PBEsol run on In3N2As (space group P3m1, trigonal) finished: unit cell volume (6 atoms) = 114.4 Å³, volume per atom = 19.07 Å³
vdW-DF-cx run on CdZnSnO4 (space group Pmma, orthorhombic) finished: unit cell volume = 184.3 Å³, number of atoms in the cell = 14, volume per atom = 13.16 Å³